Calculated properties

Formula & Space group & Theory & Result \\
\hline
cubic Laves phase LaPt$_{2}$ & - & PBEsol & conventional cell volume (24 atoms) 465.0 Å³ \\
LaTlS2 & R-3m & optB88-vdW & unit cell volume (hexagonal axes, 12 atoms) 354.6 Å³ \\
Mg2MnSbO6 & P21/m & r2SCAN+U & unit cell volume 208.2 Å³; number of atoms in the cell 20 \\
In2GaAlSe6 & #187 & LDA & volume of the unit cell 238.5 Å³; number of atoms in the cell 10; volume per atom 23.85 Å³ \\